DFT results

According to PBEsol+DMFT, TiAuIn2 (No. 123) (uniaxially strained by -2.4% along [001]) has a coefficient of the T-linear term in the electronic heat capacity of 5.944 mJ/(mol K²).
According to r2SCAN, harmonic, rock-salt ScAs (at: L) has a ratio of the frequencies just above and just below the lowest phonon gap in r2SCAN (1 for a gapless spectrum) of 1, a zero-point energy (ZPE) calculated with r2SCAN of 34.7 meV atom⁻¹, a r2SCAN vibrational entropy at 298 K of 59.4 J/(mol K) and an ω_min(L) from r2SCAN (negative if imaginary) of 167 1/cm.
At the PBEsol+DMFT level, the (110) facet of Zr2VN2 (No. 12) (4.1 Å thin film) shows a coefficient of the T-linear term in the electronic heat capacity of 10.165 mJ/(mol K²).
According to r2SCAN, NiPt5 (No. 12) has a hull distance of 2 meV atom⁻¹, a cohesive energy per atom of 5.58 eV atom⁻¹, an electronic density of states at the Fermi level N(E_F) of 0.90 per eV per atom, a band value of the electronic specific heat coefficient of 12.78 mJ/(mol K²), a ρ of 19.39 g/cm^3 and an E_form (SOC) of -0.059 eV atom⁻¹.
At the PBEsol+DMFT level, PdBr2 (Pa-3) shows a coefficient of the T-linear term in the electronic heat capacity of 6.402 mJ/(mol K²).
According to PBEsol+DMFT, NbRuCo4 (No. 216) (+1.5% isotropic strain within the (111) plane) has a coefficient of the T-linear term in the electronic heat capacity of 76.32 mJ/(mol K²).
According to r2SCAN, Zr6Os7Al16 (No. 225) has a hull distance of 17 meV atom⁻¹, a cohesive energy per atom of 5.76 eV atom⁻¹, an electronic density of states at the Fermi level N(E_F) of 0.55 per eV per atom, a band value of the electronic specific heat coefficient of 37.4 mJ/(mol K²), a ρ of 8.21 g/cm^3 and an E_form (SOC) of -0.639 eV atom⁻¹.
At the r2SCAN level, Sc12C5O (C2/m) shows a hull distance of 14 meV atom⁻¹, a cohesive energy per atom of 5.81 eV atom⁻¹, an electronic density of states at the Fermi level N(E_F) of 0.46 per eV per atom, a band value of the electronic specific heat coefficient of 19.4 mJ/(mol K²) and a ρ of 3.27 g/cm^3.